First-principles data

r²SCAN predicts that Zr3Pt2Ga4 (C2/m) has an energy above the convex hull of 67 meV per atom, an atomisation energy per atom of 5.29 eV/atom, a density of states at the Fermi level of 0.36 per eV per atom, a Sommerfeld parameter γ from the bare DOS at EF of 7.74 mJ/(mol K²), a density of 10.02 g cm⁻³ and a heat of formation with spin-orbit effects included of -0.864 eV/atom.
r2SCAN+rVV10 gives amorphous Sn79Ga21 oxide (remark: a learned potential made the glass) a vibrational entropy at 300 K of 2.31 k_B per atom and a vibrational zero-point energy of 69.6 meV per atom.
r2SCAN, quasi-harmonic to first order, at constant pressure, with the electrons' part, if any predicts that tetragonal Fe₅Pd₇ (P4/mmm, #123) has a r2SCAN-calculated heat capacity Cp at 300 K of 299 J/(mol K).
r²SCAN predicts that monoclinic Ni₈BAs₂ (C2/m, #12) has an energy above the convex hull of 74 meV per atom, an atomisation energy per atom of 4.62 eV/atom, a density of states at the Fermi level of 0.46 per eV per atom, a Sommerfeld parameter γ from the bare DOS at EF of 12.0 mJ/(mol K²) and a density of 8.83 g cm⁻³.